Calculated properties

PET-OMAD-S (machine-learned potential) run on Li2AgAl (F-43m) finished: min. optical phonon freq. at Γ (imag. as negative) = 180.1 cm-1, direction-averaged CLTE at 300 K = 22.26 ×10⁻⁶ K⁻¹, Grüneisen coefficient at a temperature of 300 K = 1.454, Cp at 300 K = 90.44 J/(mol K), S_298.15 = 108.60 J/(mol K)
PBEsol run on HgCdSSe (P3m1, No. 156) finished: min. optical phonon freq. at Γ (imag. as negative) = 27.09 cm-1, direction-averaged CLTE at 300 K = 3.548 ×10⁻⁶ K⁻¹, CTE perpendicular to c at 300 K = 3.542 ×10⁻⁶ K⁻¹, linear thermal expansion coefficient parallel to the c axis at 300 K = 3.560 ×10⁻⁶ K⁻¹, Grüneisen coefficient at a temperature of 300 K = 0.401, Cp at 300 K = 95.24 J/(mol K)
PBEsol run on osmium dioxide (OsO2) (P42/mnm, No. 136), at 5 GPa finished: min. optical phonon freq. at Γ (imag. as negative) = 153.6 cm-1, direction-averaged CLTE at 300 K = 1.610 ×10⁻⁶ K⁻¹, Grüneisen coefficient at a temperature of 300 K = 0.557, Cp at 300 K = 53.79 J/(mol K), S_298.15 = 51.60 J/(mol K) [measured: OsO2 (P42/mnm) at ambient pressure: heat capacity 13.646 cal/(mol K) (298 K), standard entropy 12.4 cal/(mol K) (298 K); OsO2 (rutile, P42/mnm) at ambient pressure: linear thermal expansion coefficient 2.1 10⁻⁶/K (in the basal plane, 298 K)]
PBEsol run on barium trisulfide (BaS3) (P-421m, No. 113) finished: min. optical phonon freq. at Γ (imag. as negative) = 78.63 cm-1, direction-averaged CLTE at 300 K = 20.20 ×10⁻⁶ K⁻¹, Grüneisen coefficient at a temperature of 300 K = 1.547, Cp at 300 K = 93.76 J/(mol K), S_298.15 = 133.68 J/(mol K)
PET-OMAD-S (machine-learned potential) run on Al3P2Sb (P3m1, No. 156) finished: min. optical phonon freq. at Γ (imag. as negative) = 60.06 cm-1, direction-averaged CLTE at 300 K = 3.306 ×10⁻⁶ K⁻¹, CTE perpendicular to c at 300 K = 3.917 ×10⁻⁶ K⁻¹, linear thermal expansion coefficient parallel to the c axis at 300 K = 2.083 ×10⁻⁶ K⁻¹, Grüneisen coefficient at a temperature of 300 K = 0.439, Cp at 300 K = 129.54 J/(mol K)
PET-OMAD-S (machine-learned potential) run on LaRu2Si2 (I4/mmm) finished: min. optical phonon freq. at Γ (imag. as negative) = 106.9 cm-1, direction-averaged CLTE at 300 K = 7.791 ×10⁻⁶ K⁻¹, Grüneisen coefficient at a temperature of 300 K = 1.347, Cp at 300 K = 112.65 J/(mol K), S_298.15 = 143.85 J/(mol K)
PBEsol run on Cd3Pd2 (P-3m1, No. 164) finished: min. optical phonon freq. at Γ (imag. as negative) = 83.53 cm-1, direction-averaged CLTE at 300 K = 13.69 ×10⁻⁶ K⁻¹, Grüneisen coefficient at a temperature of 300 K = 1.981, Cp at 300 K = 125.45 J/(mol K), S_298.15 = 215.00 J/(mol K)
PBEsol run on AlB2-type scandium diboride (ScB2) (P6/mmm, No. 191) finished: min. optical phonon freq. at Γ (imag. as negative) = 427.7 cm-1, direction-averaged CLTE at 300 K = 5.647 ×10⁻⁶ K⁻¹, CTE perpendicular to c at 300 K = 4.290 ×10⁻⁶ K⁻¹, linear thermal expansion coefficient parallel to the c axis at 300 K = 8.359 ×10⁻⁶ K⁻¹, Grüneisen coefficient at a temperature of 300 K = 1.234, Cp at 300 K = 48.84 J/(mol K) [measured: linear thermal expansion coefficient 7.1 10⁻⁶/K (293 to 873 K, average over directions), linear thermal expansion coefficient 7.6 10⁻⁶/K (AlB2 type, along c, 293 to 873 K, X-ray diffraction)]
PET-OMAD-S (machine-learned potential) run on MoPt2-type Pt2V finished: min. optical phonon freq. at Γ (imag. as negative) = 108.2 cm-1, direction-averaged CLTE at 300 K = 8.221 ×10⁻⁶ K⁻¹, Grüneisen coefficient at a temperature of 300 K = 2.324, Cp at 300 K = 72.12 J/(mol K), S_298.15 = 101.64 J/(mol K)
PET-OMAD-S (machine-learned potential) run on SiSn (P3m1) finished: min. optical phonon freq. at Γ (imag. as negative) = 41.63 cm-1, direction-averaged CLTE at 300 K = 4.213 ×10⁻⁶ K⁻¹, CTE perpendicular to c at 300 K = 2.998 ×10⁻⁶ K⁻¹, linear thermal expansion coefficient parallel to the c axis at 300 K = 6.644 ×10⁻⁶ K⁻¹, Grüneisen coefficient at a temperature of 300 K = 0.523, Cp at 300 K = 44.98 J/(mol K)
PBEsol run on Al3Cu (I4/mmm, No. 139) finished: min. optical phonon freq. at Γ (imag. as negative) = 119.1 cm-1, direction-averaged CLTE at 300 K = 20.42 ×10⁻⁶ K⁻¹, CTE perpendicular to c at 300 K = 20.76 ×10⁻⁶ K⁻¹, linear thermal expansion coefficient parallel to the c axis at 300 K = 19.74 ×10⁻⁶ K⁻¹, Grüneisen coefficient at a temperature of 300 K = 2.382, Cp at 300 K = 96.60 J/(mol K)
PBEsol run on SnAu2Y (Fm-3m, No. 225) finished: min. optical phonon freq. at Γ (imag. as negative) = 73.76 cm-1, direction-averaged CLTE at 300 K = 14.94 ×10⁻⁶ K⁻¹, Grüneisen coefficient at a temperature of 300 K = 2.369, Cp at 300 K = 102.04 J/(mol K), S_298.15 = 201.92 J/(mol K)
PET-OMAD-S (machine-learned potential) run on Cu5Ca (P6/mmm, No. 191) finished: min. optical phonon freq. at Γ (imag. as negative) = 91.59 cm-1, direction-averaged CLTE at 300 K = 14.36 ×10⁻⁶ K⁻¹, Grüneisen coefficient at a temperature of 300 K = 1.545, Cp at 300 K = 144.84 J/(mol K), S_298.15 = 205.68 J/(mol K)
PBEsol run on Ni2CaP2 (I4/mmm, No. 139) finished: min. optical phonon freq. at Γ (imag. as negative) = 141.4 cm-1, direction-averaged CLTE at 300 K = 12.81 ×10⁻⁶ K⁻¹, Grüneisen coefficient at a temperature of 300 K = 1.864, Cp at 300 K = 115.25 J/(mol K), S_298.15 = 129.40 J/(mol K)
PBE run on cubic BaSnO3 (Pm-3m), at 20 GPa finished: min. optical phonon freq. at Γ (imag. as negative) = 151.1 cm-1, direction-averaged CLTE at 300 K = 4.903 ×10⁻⁶ K⁻¹, Grüneisen coefficient at a temperature of 300 K = 1.322, Cp at 300 K = 100.65 J/(mol K), S_298.15 = 114.95 J/(mol K) [measured: BaSnO3 (cubic, Pm-3m) at ambient pressure: linear thermal expansion coefficient 9.3 10⁻⁶/K (ceramic, 273 to 593 K)]
PET-OMAD-S (machine-learned potential) run on tantalum diantimonide (TaSb2) (C2/m, No. 12) finished: min. optical phonon freq. at Γ (imag. as negative) = 99.58 cm-1, direction-averaged CLTE at 300 K = 7.849 ×10⁻⁶ K⁻¹, Grüneisen coefficient at a temperature of 300 K = 1.401, Cp at 300 K = 72.63 J/(mol K), S_298.15 = 110.28 J/(mol K)